Computed values

ZnScY2 (No. 99) by r2SCAN meta-GGA -> unit-cell volume (Z = 1) 103.5 Å³
IrSm6O12 (No. 148) by SevenNet-0 (machine-learned potential) -> volume of the unit cell (hexagonal axes, 57 atoms) 845.0 Å³